With r²SCAN, we obtain for Ga₃ZnY₄ [No. 25] an average partial charge on yttrium by Bader partitioning of 1.56 e, an average partial charge on zinc by Bader partitioning of -1.46 e and an average partial charge on gallium by Bader partitioning of -1.60 e.

With r²SCAN, we obtain for La2Zn2InGa [P3m1] an average partial charge on lanthanum by Bader partitioning of 1.39 e, an average partial charge on zinc by Bader partitioning of -0.54 e, an average partial charge on indium by Bader partitioning of -0.82 e and an average partial charge on gallium by Bader partitioning of -0.88 e.

With r²SCAN, we obtain for Rh₂Y₅Ge [No. 140] an average partial charge on yttrium by Bader partitioning of 1.41 e, an average partial charge on rhodium by Bader partitioning of -2.30 e and an average partial charge on germanium by Bader partitioning of -2.35 e.

Calculations on CaSrCs₂Cl₆ [No. 225] with r²SCAN+rVV10 yield an average partial charge on cesium by Bader partitioning of 0.89 e, an average partial charge on strontium by Bader partitioning of 1.61 e, an average partial charge on calcium by Bader partitioning of 1.59 e and an average partial charge on chlorine by Bader partitioning of -0.83 e.

With r²SCAN, we obtain for Fe₁₇Sc₂C₂ [No. 12] an average partial charge on scandium by Bader partitioning of 1.67 e, an average partial charge on iron by Bader partitioning of -0.03 e and an average partial charge on carbon by Bader partitioning of -1.45 e.

With r²SCAN, we obtain for Ti5RhSb2 [I4/mcm] an average partial charge on titanium by Bader partitioning of 1.08 e, an average partial charge on rhodium by Bader partitioning of -1.90 e and an average partial charge on antimony by Bader partitioning of -1.75 e.

With r²SCAN+rVV10, we obtain for MgNa₂Po₂ [No. 72] an average partial charge on sodium by Bader partitioning of 0.84 e, an average partial charge on magnesium by Bader partitioning of 1.56 e and an average partial charge on polonium by Bader partitioning of -1.62 e.

Calculations on KZr2Se6 [Immm] with r²SCAN+rVV10 yield an average partial charge on potassium by Bader partitioning of 0.81 e, an average partial charge on zirconium by Bader partitioning of 1.98 e and an average partial charge on selenium by Bader partitioning of -0.80 e.

With r²SCAN+rVV10, we obtain for In2GeTe [I-42d] an average partial charge on indium by Bader partitioning of 0.60 e, an average partial charge on germanium by Bader partitioning of -0.52 e and an average partial charge on tellurium by Bader partitioning of -0.68 e.

Calculations on ScAlSi [P-62m] with r²SCAN yield an average partial charge on scandium by Bader partitioning of 1.42 e, an average partial charge on aluminum by Bader partitioning of 1.27 e and an average partial charge on silicon by Bader partitioning of -2.69 e.

With r²SCAN, we obtain for ordered Ba₀.₅Sr₁.₅Ga [No. 26] an average partial charge on barium by Bader partitioning of 1.01 e, an average partial charge on strontium by Bader partitioning of 1.17 e and an average partial charge on gallium by Bader partitioning of -2.26 e.

With r²SCAN, we obtain for SnCu₅ [No. 216] an average partial charge on copper by Bader partitioning of -0.08 e and an average partial charge on tin by Bader partitioning of 0.39 e.

With r²SCAN+rVV10, we obtain for C₁₆H₁₉BrN₂O [No. 2] an average partial charge on carbon by Bader partitioning of 0.20 e, an average partial charge on hydrogen by Bader partitioning of 0.03 e, an average partial charge on oxygen by Bader partitioning of -1.23 e, an average partial charge on nitrogen by Bader partitioning of -1.29 e and an average partial charge on bromine by Bader partitioning of -0.02 e.

With r²SCAN, we obtain for AgZr₄Hf [No. 123] an average partial charge on hafnium by Bader partitioning of -0.39 e, an average partial charge on zirconium by Bader partitioning of 0.39 e and an average partial charge on silver by Bader partitioning of -1.16 e.

Calculations on C₁₂H₉ClN₄Pt [No. 15] with r²SCAN+rVV10 yield an average partial charge on platinum by Bader partitioning of 0.65 e, an average partial charge on carbon by Bader partitioning of 0.20 e, an average partial charge on nitrogen by Bader partitioning of -0.84 e, an average partial charge on hydrogen by Bader partitioning of 0.10 e and an average partial charge on chlorine by Bader partitioning of -0.67 e.

Calculations on CeAgCs₂I₆ [No. 225] with r²SCAN+U yield an average partial charge on cesium by Bader partitioning of 0.88 e, an average partial charge on silver by Bader partitioning of 0.45 e, an average partial charge on cerium by Bader partitioning of 1.83 e and an average partial charge on iodine by Bader partitioning of -0.67 e.

With r²SCAN+rVV10, we obtain for Ti₂Hg₃Cs₂S₈ [No. 2] an average partial charge on cesium by Bader partitioning of 0.84 e, an average partial charge on mercury by Bader partitioning of 0.51 e, an average partial charge on titanium by Bader partitioning of 1.78 e and an average partial charge on sulfur by Bader partitioning of -0.85 e.

With r²SCAN+rVV10, we obtain for BiCmI₆ [No. 5] an average partial charge on bismuth by Bader partitioning of 1.19 e, a mean net atomic charge of curium from Bader analysis of 1.79 e and an average partial charge on iodine by Bader partitioning of -0.50 e.

Calculations on C10H24Cl2GeP2 [C2/c] with r²SCAN+rVV10 yield an average partial charge on germanium by Bader partitioning of 0.75 e, an average partial charge on carbon by Bader partitioning of -0.39 e, an average partial charge on phosphorus by Bader partitioning of 1.71 e, an average partial charge on hydrogen by Bader partitioning of 0.05 e and an average partial charge on chlorine by Bader partitioning of -0.71 e.

With r²SCAN, we obtain for SnFeYLa₂ [No. 123] an average partial charge on lanthanum by Bader partitioning of 0.92 e, an average partial charge on yttrium by Bader partitioning of 1.48 e, an average partial charge on iron by Bader partitioning of -1.33 e and an average partial charge on tin by Bader partitioning of -1.98 e.

With r²SCAN, we obtain for IrRh₄ [No. 87] an average partial charge on rhodium by Bader partitioning of 0.04 e and an average partial charge on iridium by Bader partitioning of -0.15 e.

With r²SCAN+U, we obtain for Na₃FeSiO₇C [No. 11] an average partial charge on sodium by Bader partitioning of 0.89 e, an average partial charge on iron by Bader partitioning of 1.96 e, an average partial charge on silicon by Bader partitioning of 3.31 e, an average partial charge on carbon by Bader partitioning of 2.34 e and an average partial charge on oxygen by Bader partitioning of -1.47 e.

With r²SCAN, we obtain for Zn₄Fe₃ [No. 139] an average partial charge on iron by Bader partitioning of 0.09 e and an average partial charge on zinc by Bader partitioning of -0.07 e.

With r²SCAN, we obtain for Ca2Pd7InP3 [I-4m2] an average partial charge on calcium by Bader partitioning of 1.44 e, an average partial charge on palladium by Bader partitioning of -0.33 e, an average partial charge on indium by Bader partitioning of 0.79 e and an average partial charge on phosphorus by Bader partitioning of -0.45 e.

Calculations on GdCeH₂Br₄ [No. 187] with r²SCAN+rVV10 yield an average partial charge on cerium by Bader partitioning of 1.86 e, an average partial charge on gadolinium by Bader partitioning of 1.94 e, an average partial charge on hydrogen by Bader partitioning of -0.60 e and an average partial charge on bromine by Bader partitioning of -0.65 e.

With r²SCAN, we obtain for CoZrP [No. 11] an average partial charge on zirconium by Bader partitioning of 1.59 e, an average partial charge on cobalt by Bader partitioning of -0.23 e and an average partial charge on phosphorus by Bader partitioning of -1.36 e.

Calculations on ZnAg₂Cu [No. 99] with r²SCAN yield an average partial charge on copper by Bader partitioning of -0.04 e, an average partial charge on silver by Bader partitioning of -0.10 e and an average partial charge on zinc by Bader partitioning of 0.23 e.

Calculations on Tl₆Hg₂Sb [No. 189] with r²SCAN yield an average partial charge on mercury by Bader partitioning of -0.31 e, an average partial charge on thallium by Bader partitioning of 0.18 e and an average partial charge on antimony by Bader partitioning of -0.48 e.

Calculations on V13Mn3 [Amm2] with r²SCAN yield an average partial charge on vanadium by Bader partitioning of 0.18 e and an average partial charge on manganese by Bader partitioning of -0.76 e.

Calculations on RuP4 [C2/c] with r²SCAN yield an average partial charge on ruthenium by Bader partitioning of 0.19 e and an average partial charge on phosphorus by Bader partitioning of -0.05 e.

Calculations on Np₂Rb₃S₇ [No. 65] with r²SCAN+rVV10 yield an average partial charge on rubidium by Bader partitioning of 0.84 e, an average partial charge on neptunium by Bader partitioning of 1.99 e and an average partial charge on sulfur by Bader partitioning of -0.93 e.

Calculations on CoPd2Te6 [C2/m] with r²SCAN+rVV10 yield an average partial charge on cobalt by Bader partitioning of 0.14 e, an average partial charge on palladium by Bader partitioning of -0.18 e and an average partial charge on tellurium by Bader partitioning of 0.04 e.